Computed values

r2SCAN run on Mo2Se3Te (C2/m) (remark: doubtful: it includes the strain energy of another functional's geometry) finished: formation energy = -0.61 eV per atom
r2SCAN run on TaxNb1−xN (x = 0.733) (P-6m2), disordered solid solution finished: formation energy = -1.34 eV per atom
r2SCAN+rVV10 run on RbSbS3 (Pca21) finished: formation energy = -0.66 eV per atom
HSE06 run on In6WO12 (R-3) finished: formation energy = -1.72 eV per atom